Sc2Hf2Ir3 (space group R-3m)
functional: r2SCAN
bulk modulus: 160 GPa

Ba₂Sc₂(B₂O₅)(BO₃)₂ (101) (space group C2/c, monoclinic), terminated by half a plane of ScO₂ over BO
functional: r2SCAN
surface energy: 1.18 J m-2

Ag₂CdSnS₄ (silver cadmium tin sulfide) (space group Pm, monoclinic)
functional: r²SCAN + spin-orbit coupling
remark: The undoped crystal's own electrons and holes change the coefficient by 10 μV/K or more up to 10²⁰ per cm³ at 300 K, up to 10²⁰ at 600 K and up to 10²⁰ at 900 K, and the second set's often at heavier doping and lower temperature too. Those values, of which some even have their sign reversed, hang on the gap, and on giving electrons and holes the same relaxation time. r2SCAN can close a real gap. HSE06 gives these bands a gap of 0.41 eV
undoped electrical conductivity over relaxation time at 300 K: 1.2 ×10¹⁸ per Ω m s
undoped electrical conductivity over relaxation time at 600 K: 2.8 ×10¹⁸ per Ω m s
undoped electrical conductivity over relaxation time at 900 K: 4.8 ×10¹⁸ per Ω m s

Ni₃Bi₂ intermetallic (space group Ibam, orthorhombic)
functional: r2SCAN
spectral width of the indefinite-permittivity range: 0.00 eV
mean imaginary part of the interband dielectric function from 800 to 2500 nm: 33

Sr₂Pd₃AuGa₄ intermetallic (space group P4̄m2, tetragonal)
functional: r2SCAN
closest Pd–Ga contact distance: 2.53 angstrom
closest Au–Ga contact distance: 2.58 angstrom
closest Sr–Pd contact distance: 3.36 angstrom

ScPt₅Ga intermetallic (space group P4/mmm, tetragonal)
functional: r2SCAN
Vzz(Sc): -1.04 ×10²¹ V/m²
EFG asymmetry parameter η at the Sc site: 0.00
size of the Sc NMR quadrupolar coupling CQ: 5.53 MHz
highest-frequency Sc NQR line: 1.19 MHz
Vzz(Ga): 0.33 ×10²¹ V/m²
EFG asymmetry parameter η at the Ga site: 0.00

BaSc2S4 (space group Cmcm), at 600 K
functional: r2SCAN
lattice thermal conductivity along the a axis: 1.9 W m⁻¹ K⁻¹
phonon thermal conductivity along b: 1.1 W m⁻¹ K⁻¹
lattice thermal conductivity along [001]: 1.6 W m⁻¹ K⁻¹

ordered PdIn₀.₅Al₀.₅ (space group P6₃/mmc, hexagonal)
functional: mBEEF
N(E) within ~0.2 eV of EF: 0.296 states/eV per atom
ΔE (vs. P4/mmm phase): 54.31 meV per atom

niobium(110)/β-gallia-type alumina(100) interface
functional: r²SCAN+rVV10
remark: this method failed a lab check: a work of adhesion's change between two substrates
W_sep: 0.840 J m-2
interfacial work of adhesion (bounded above by 2γ of the metal): 0.842 J m-2
angle of contact: 131 degrees

InGaSeTe (space group P3m1), -1.5% biaxial strain in the (0001) plane, other dimensions held
functional: HSE06+D3
lowest ω_opt(Γ) (< 0 if imaginary): 12.47 1/cm

WFe₂Ni intermetallic (space group I4̄m2, tetragonal), (100)-oriented surface, thickness t = 7.2 Å
functional: r²SCAN+rVV10
N(E) within ~0.2 eV of EF: 0.799 states/eV per atom
spin polarisation in the vicinity of the Fermi level: -45.56 %
highest spin magnetic moment among all atomic sites: 3.077 μ_B

CoIr intermetallic (space group P2/m, monoclinic)
functional: r2SCAN
density of states at the Fermi level with spin-orbit coupling: 1.04 per eV per atom
cohesive energy per atom with spin-orbit coupling (SOC): 5.46 eV per atom